Computed values

r2SCAN + spin-orbit coupling run on ZrSe₃ [Cmcm] (remark: The undoped crystal's own electrons and holes change the coefficient by 10 μV/K or more up to 10¹⁹ per cm³ at 600 K and up to 10²⁰ at 900 K, and the second set's often at heavier doping and lower temperature too. Those values, of which some even have their sign reversed, hang on the gap, and on giving electrons and holes the same relaxation time. r2SCAN usually makes a gap too narrow) finished: undoped Seebeck coefficient (a, 300 K) = -886 μV/K, undoped Seebeck coefficient (a, 600 K) = -569 μV/K, undoped Seebeck coefficient (a, 900 K) = -448 μV/K, undoped Seebeck coefficient (b, 300 K) = -458 μV/K, undoped Seebeck coefficient (b, 600 K) = -64 μV/K
HSE06 + spin-orbit coupling run on TiRuGe [Ima2] finished: undoped Seebeck coefficient (c, 300 K) = 20 μV/K, undoped Seebeck coefficient (c, 600 K) = 38 μV/K, undoped Seebeck coefficient (c, 900 K) = 43 μV/K